{"compound": "tetragonal BaAu2Te2", "space_group": "I4_1/amd, tetragonal", "system": "negative charge carriers (e⁻)", "method": "HSE06 + spin-orbit coupling", "Seebeck coefficient at 300 K and a carrier concentration of 1e+18 cm⁻³ [μV/K]": -433, "Seebeck coefficient at 300 K and a carrier concentration of 1e+19 cm⁻³ [μV/K]": -240, "Seebeck coefficient at 300 K and a carrier concentration of 1e+20 cm⁻³ [μV/K]": -82}
{"compound": "tetragonal BaIr2B2", "space_group": "I4/mmm, tetragonal", "system": "p-type carriers", "method": "HSE06 + spin-orbit coupling", "Seebeck coefficient at 300 K and a carrier concentration of 1e+18 cm⁻³ [μV/K]": 3, "Seebeck coefficient at 300 K and a carrier concentration of 1e+19 cm⁻³ [μV/K]": 3, "Seebeck coefficient at 300 K and a carrier concentration of 1e+20 cm⁻³ [μV/K]": 3, "Seebeck coefficient at 300 K and a carrier concentration of 1e+21 cm⁻³ [μV/K]": 1}
{"compound": "monoclinic YCd4O(BO3)3", "space_group": "Cm, monoclinic", "system": "negative charge carriers (e⁻)", "method": "HSE06 + spin-orbit coupling", "Seebeck coefficient at 300 K and a carrier concentration of 1e+18 cm⁻³ [μV/K]": -377, "Seebeck coefficient at 300 K and a carrier concentration of 1e+19 cm⁻³ [μV/K]": -189, "Seebeck coefficient at 300 K and a carrier concentration of 1e+20 cm⁻³ [μV/K]": -57}
{"compound": "cristobalite-type BAsO4", "space_group": "I-4", "system": "holes", "method": "HSE06 + spin-orbit coupling", "Seebeck coefficient at 300 K and a carrier concentration of 1e+18 cm⁻³ [μV/K]": 753, "Seebeck coefficient at 300 K and a carrier concentration of 1e+19 cm⁻³ [μV/K]": 555, "Seebeck coefficient at 300 K and a carrier concentration of 1e+20 cm⁻³ [μV/K]": 359, "Seebeck coefficient at 300 K and a carrier concentration of 1e+21 cm⁻³ [μV/K]": 182}
{"compound": "rhombohedral Y3InO6", "space_group": "R-3, rhombohedral", "system": "negative charge carriers (e⁻)", "method": "r2SCAN + spin-orbit coupling", "Seebeck coefficient at 300 K and a carrier concentration of 1e+18 cm⁻³ [μV/K]": -396, "Seebeck coefficient at 300 K and a carrier concentration of 1e+19 cm⁻³ [μV/K]": -206, "Seebeck coefficient at 300 K and a carrier concentration of 1e+20 cm⁻³ [μV/K]": -65}
{"compound": "monoclinic Cu2CdGeSe2S2", "space_group": "C2, monoclinic", "system": "p-type carriers", "method": "r2SCAN + spin-orbit coupling", "remark": "The undoped crystal's own electrons and holes change the coefficient by 10 μV/K or more up to 10¹⁸ per cm³ at 600 K and up to 10¹⁹ at 900 K, and the second set's often at heavier doping and lower temperature too. Those values, of which some even have their sign reversed, hang on the gap, and on giving electrons and holes the same relaxation time. r2SCAN usually makes a gap too narrow. HSE06 gives these bands a gap of 1.18 eV", "Seebeck coefficient at 300 K and a carrier concentration of 1e+18 cm⁻³ [μV/K]": 562, "Seebeck coefficient at 300 K and a carrier concentration of 1e+19 cm⁻³ [μV/K]": 368, "Seebeck coefficient at 300 K and a carrier concentration of 1e+20 cm⁻³ [μV/K]": 196, "Seebeck coefficient at 300 K and a carrier concentration of 1e+21 cm⁻³ [μV/K]": 69}
{"compound": "rhombohedral Y3Ag3TiS8", "space_group": "R-3m, rhombohedral", "system": "negative charge carriers (e⁻)", "method": "r2SCAN + spin-orbit coupling", "remark": "The undoped crystal's own electrons and holes change the coefficient by 10 μV/K or more up to 10¹⁸ per cm³ at 600 K and up to 10¹⁹ at 900 K, and the second set's often at heavier doping and lower temperature too. Those values, of which some even have their sign reversed, hang on the gap, and on giving electrons and holes the same relaxation time. r2SCAN usually makes a gap too narrow. HSE06 gives these bands a gap of 1.70 eV", "Seebeck coefficient at 300 K and a carrier concentration of 1e+18 cm⁻³ [μV/K]": -713, "Seebeck coefficient at 300 K and a carrier concentration of 1e+19 cm⁻³ [μV/K]": -514, "Seebeck coefficient at 300 K and a carrier concentration of 1e+20 cm⁻³ [μV/K]": -318, "Seebeck coefficient at 300 K and a carrier concentration of 1e+21 cm⁻³ [μV/K]": -135}
{"compound": "triclinic ZnIn2TeSe3", "space_group": "P1, triclinic", "system": "negative charge carriers (e⁻)", "method": "r2SCAN + spin-orbit coupling", "Seebeck coefficient at 300 K and a carrier concentration of 1e+18 cm⁻³ [μV/K]": -250, "Seebeck coefficient at 300 K and a carrier concentration of 1e+19 cm⁻³ [μV/K]": -92, "Seebeck coefficient at 300 K and a carrier concentration of 1e+20 cm⁻³ [μV/K]": -29}
{"compound": "BaLaCuTeS2", "space_group": "Cmcm", "system": "holes", "method": "HSE06 + spin-orbit coupling", "Seebeck coefficient at 300 K and a carrier concentration of 1e+18 cm⁻³ [μV/K]": 505, "Seebeck coefficient at 300 K and a carrier concentration of 1e+19 cm⁻³ [μV/K]": 311, "Seebeck coefficient at 300 K and a carrier concentration of 1e+20 cm⁻³ [μV/K]": 137, "Seebeck coefficient at 300 K and a carrier concentration of 1e+21 cm⁻³ [μV/K]": 22}
{"compound": "cubic rubidium hexachloroplumbate", "space_group": "Fm-3m, cubic", "system": "negative charge carriers (e⁻)", "method": "HSE06 + spin-orbit coupling", "Seebeck coefficient at 300 K and a carrier concentration of 1e+18 cm⁻³ [μV/K]": -378, "Seebeck coefficient at 300 K and a carrier concentration of 1e+19 cm⁻³ [μV/K]": -190, "Seebeck coefficient at 300 K and a carrier concentration of 1e+20 cm⁻³ [μV/K]": -58}
{"compound": "tetragonal BaSrF4", "space_group": "I4_1/amd, tetragonal", "system": "p-type carriers", "method": "r2SCAN + spin-orbit coupling", "remark": "The holes are so heavy that they may hop rather than move in bands, which the calculation assumes", "Seebeck coefficient at 300 K and a carrier concentration of 1e+18 cm⁻³ [μV/K]": 824, "Seebeck coefficient at 300 K and a carrier concentration of 1e+19 cm⁻³ [μV/K]": 626, "Seebeck coefficient at 300 K and a carrier concentration of 1e+20 cm⁻³ [μV/K]": 428, "Seebeck coefficient at 300 K and a carrier concentration of 1e+21 cm⁻³ [μV/K]": 230}
{"compound": "tetragonal Ag2BeSnS4", "space_group": "I-42m, tetragonal", "system": "p-type carriers", "method": "r2SCAN + spin-orbit coupling", "remark": "The undoped crystal's own electrons and holes change the coefficient by 10 μV/K or more up to 10¹⁹ per cm³ at 900 K, and the second set's often at heavier doping and lower temperature too. Those values, of which some even have their sign reversed, hang on the gap, and on giving electrons and holes the same relaxation time. r2SCAN usually makes a gap too narrow. HSE06 gives these bands a gap of 1.45 eV", "Seebeck coefficient at 300 K and a carrier concentration of 1e+18 cm⁻³ [μV/K]": 599, "Seebeck coefficient at 300 K and a carrier concentration of 1e+19 cm⁻³ [μV/K]": 403, "Seebeck coefficient at 300 K and a carrier concentration of 1e+20 cm⁻³ [μV/K]": 221, "Seebeck coefficient at 300 K and a carrier concentration of 1e+21 cm⁻³ [μV/K]": 88}
{"compound": "monoclinic SnIrS", "space_group": "P2_1/c, monoclinic", "system": "p-type carriers", "method": "r2SCAN + spin-orbit coupling", "remark": "The undoped crystal's own electrons and holes change the coefficient by 10 μV/K or more up to 10¹⁹ per cm³ at 600 K and up to 10¹⁹ at 900 K, and the second set's often at heavier doping and lower temperature too. Those values hang on the gap, and on giving electrons and holes the same relaxation time. r2SCAN usually makes a gap too narrow. HSE06 gives these bands a gap of 0.70 eV", "Seebeck coefficient at 300 K and a carrier concentration of 1e+18 cm⁻³ [μV/K]": 398, "Seebeck coefficient at 300 K and a carrier concentration of 1e+19 cm⁻³ [μV/K]": 210, "Seebeck coefficient at 300 K and a carrier concentration of 1e+20 cm⁻³ [μV/K]": 74, "Seebeck coefficient at 300 K and a carrier concentration of 1e+21 cm⁻³ [μV/K]": 27}
{"compound": "monoclinic Sr2ScNbO6", "space_group": "C2/m, monoclinic", "system": "negative charge carriers (e⁻)", "method": "HSE06 + spin-orbit coupling", "Seebeck coefficient at 300 K and a carrier concentration of 1e+18 cm⁻³ [μV/K]": -543, "Seebeck coefficient at 300 K and a carrier concentration of 1e+19 cm⁻³ [μV/K]": -348, "Seebeck coefficient at 300 K and a carrier concentration of 1e+20 cm⁻³ [μV/K]": -179, "Seebeck coefficient at 300 K and a carrier concentration of 1e+21 cm⁻³ [μV/K]": -87}
{"compound": "monoclinic CuGaSeS", "space_group": "Cc, monoclinic", "system": "negative charge carriers (e⁻)", "method": "HSE06 + spin-orbit coupling", "Seebeck coefficient at 300 K and a carrier concentration of 1e+18 cm⁻³ [μV/K]": -257, "Seebeck coefficient at 300 K and a carrier concentration of 1e+19 cm⁻³ [μV/K]": -97, "Seebeck coefficient at 300 K and a carrier concentration of 1e+20 cm⁻³ [μV/K]": -26}
{"compound": "tetragonal lithium calcium silicate", "space_group": "I-42m, tetragonal", "system": "p-type carriers", "method": "r2SCAN + spin-orbit coupling", "Seebeck coefficient at 300 K and a carrier concentration of 1e+18 cm⁻³ [μV/K]": 624, "Seebeck coefficient at 300 K and a carrier concentration of 1e+19 cm⁻³ [μV/K]": 427, "Seebeck coefficient at 300 K and a carrier concentration of 1e+20 cm⁻³ [μV/K]": 240, "Seebeck coefficient at 300 K and a carrier concentration of 1e+21 cm⁻³ [μV/K]": 119}